Calculated properties

According to r2SCAN meta-GGA, NaCuZnTe2 (P3m1) has a volume of the unit cell of 128.9 Å³ and a number of atoms in the cell of 5.
According to r2SCAN+rVV10, OsPS (P21/c) has a conventional cell volume (12 atoms) of 181.0 Å³.
At the GFN1-xTB (tight binding) level, zinc-blende AlP (F-43m) shows a volume of the conventional unit cell (8 atoms) of 172.0 Å³ and a volume per atom of 21.50 Å³.
According to DFT (PBEsol), β-lithium phosphate has a unit cell volume of 154.4 Å³ and a number of atoms in the cell of 16.
At the PET-OMAD-S (machine-learned potential) level, Cd3PAs (Cmme) shows a unit cell volume (Z = 4) of 486.3 Å³.
According to r2SCAN+U, monoclinic Ti13Ba2O22 (Cc) has a unit cell volume of 1712 Å³ and a number of formula units Z of 4.
At the r2SCAN+U+rVV10 level, monoclinic Ni5O6 (C2/m) shows a cell volume V of 209.0 Å³ and a number of atoms in the cell of 22.
At the PET-MAD-S 1.6 (machine-learned potential) level, trigonal Zn5MgS4Te2 (P3m1) shows a unit cell volume (Z = 1) of 275.9 Å³.
According to r2SCAN meta-GGA, monoclinic Mn2KF6 (C2) has a volume of the unit cell (Z = 8) of 1066 Å³.
At the r2SCAN meta-GGA level, orthorhombic Zn5Cu6Ti (Cmmm) shows a volume of the unit cell of 305.3 Å³ and a number of formula units Z of 2.
According to MACE-MPA-0 (machine-learned potential), rhombohedral AuNa5As2 (R-3m) has a unit cell volume (hexagonal axes, Z = 3) of 569.0 Å³.
According to DFT (PBE), monoclinic Zr2PbBaO6 (Cm) has a unit-cell volume (Z = 2) of 302.1 Å³.
At the r2SCAN+rVV10 level, C26H30N8NiS4 (P-1) shows a volume of the unit cell (Z = 1) of 701.7 Å³.
At the SevenNet-l3i5 (machine-learned potential) level, orthorhombic Ga2Au2ZrBa (Amm2) shows a volume of the conventional unit cell of 287.8 Å³, a number of atoms in the cell of 12 and a volume per atom of 23.98 Å³.
At the r2SCAN+D3(BJ) level, PS2 (C2/m) shows a unit cell volume (24 atoms) of 489.1 Å³.
According to r2SCAN meta-GGA, rhombohedral Ni17Co3Nb3P6 (R3m) has a conventional cell volume (hexagonal axes) of 990.1 Å³ and a number of formula units Z of 3.
According to r2SCAN+rVV10, trigonal GaTiMoC (P-3m1) has a unit cell volume (Z = 2) of 106.2 Å³.
At the MACE-MPA-0 (machine-learned potential) level, monoclinic IrPt3GeSi3 (Pm) shows a unit cell volume of 123.1 Å³, a number of atoms in the cell of 8 and a volume per atom of 15.39 Å³.
According to DFT-LDA, tetragonal Ru2GeZn (P4/mmm) has a cell volume V of 52.31 Å³ and a number of atoms in the cell of 4.
According to DFT (PBEsol), orthorhombic In2Sc4AsTe (Cmmm) has a unit-cell volume of 373.4 Å³ and a number of atoms in the cell of 16.
At the r2SCAN+U level, orthorhombic Sc3FeO6 (Pna21) shows a cell volume (40 atoms) of 478.4 Å³.
At the r2SCAN meta-GGA level, RbK3F4 (Cmmm) shows a unit cell volume of 315.4 Å³ and a number of formula units Z of 2.
At the optB86b-vdW level, trigonal Sn3TeSe5 (P3m1) shows a cell volume (Z = 1) of 244.5 Å³.
At the r2SCAN meta-GGA level, BaCdTl (P63/mmc) shows a unit cell volume of 402.1 Å³ and a number of formula units Z of 4.